DFT results

Within r2SCAN, LuMoB4 (Cmmm) is found to have a theoretical density of 8.49 g/cm³, a formation energy with respect to competing phases of 9 meV per atom, a cohesive energy of the solid of 6.46 eV per atom and a density of states at the Fermi level of 0.05 per eV per atom.
Within r²SCAN+rVV10, CaSiH (R-3m) is found to have a theoretical density of 2.23 g/cm³, a cohesive energy of the solid of 3.66 eV per atom and a density of states at the Fermi level of 0.157 per eV per atom.
KMgBr3 (Cmcm) was studied in r²SCAN+rVV10, where its theoretical density equals 3.66 g/cm³, its formation energy with respect to competing phases equals 14 meV per atom and its cohesive energy of the solid equals 3.26 eV per atom.
Within r2SCAN, MgMnCu2P2 (Pmn2_1) is found to have a theoretical density of 5.23 g/cm³, a formation energy with respect to competing phases of 22 meV per atom and a cohesive energy of the solid of 3.67 eV per atom.
PdICl (Pc) was studied in r²SCAN+rVV10, where its theoretical density equals 5.54 g/cm³.
Within r2SCAN, PtTiO4 (Cmmm) is found to have a theoretical density of 7.96 g/cm³, a formation energy with respect to competing phases of 14 meV per atom and a cohesive energy of the solid of 5.58 eV per atom.
Rb4AuCl5 (C2/m) was studied in r²SCAN+rVV10, where its theoretical density equals 4.04 g/cm³, its formation energy with respect to competing phases equals 35 meV per atom and its cohesive energy of the solid equals 3.25 eV per atom.
Within PBE, MnFeIrPt (P4mm) is found to have a theoretical density of 14.92 g/cm³, a formation energy with respect to competing phases of 43 meV per atom, a cohesive energy of the solid of 5.67 eV per atom and a density of states at the Fermi level of 0.60 per eV per atom.
Within r2SCAN, Ta2W2Re3Ni2 (I4/mmm) is found to have a theoretical density of 17.64 g/cm³, a cohesive energy of the solid of 7.27 eV per atom and a density of states at the Fermi level of 0.51 per eV per atom.
CuIrS4 (P2_1/c) was studied in r²SCAN+rVV10, where its theoretical density equals 6.83 g/cm³, its cohesive energy of the solid equals 4.37 eV per atom and its density of states at the Fermi level equals 0.18 per eV per atom.
Within r2SCAN, LiFeTeBr (P4/nmm) is found to have a theoretical density of 4.23 g/cm³, a formation energy with respect to competing phases of 49 meV per atom and a cohesive energy of the solid of 3.35 eV per atom.
Si2O3F2 (Fdd2) was studied in r²SCAN+rVV10, where its theoretical density equals 2.39 g/cm³ and its cohesive energy of the solid equals 6.02 eV per atom.
Ca7Hg5O6Br12 (Pm) was studied in r²SCAN+rVV10, where its theoretical density equals 5.24 g/cm³ and its cohesive energy of the solid equals 3.62 eV per atom.
LiMg2MnH6 (Fm-3m) was studied in r2SCAN, where its theoretical density equals 2.65 g/cm³, its formation energy with respect to competing phases equals 44 meV per atom and its cohesive energy of the solid equals 2.48 eV per atom.
CaPtZn2Ge (I4mm) was studied in r2SCAN, where its theoretical density equals 7.78 g/cm³, its formation energy with respect to competing phases equals 34 meV per atom, its cohesive energy of the solid equals 3.54 eV per atom and its density of states at the Fermi level equals 0.42 per eV per atom.
Cu3GeO5 (Pmm2) was studied in PBEsol, where its theoretical density equals 5.82 g/cm³ and its density of states at the Fermi level equals 0.25 per eV per atom.